DFT results

CdAlSbS [R3m, rhombohedral], (11-20) face / r2SCAN / E$_{surf}$ 0.47 J/m²